Simulation summary

## MgGaRhO$_4$ in #91
r2SCAN results
incompressibility: 186 GPa

## BaAu$_2$SiSe$_4$ in #23
PBEsol results
incompressibility: 33 GPa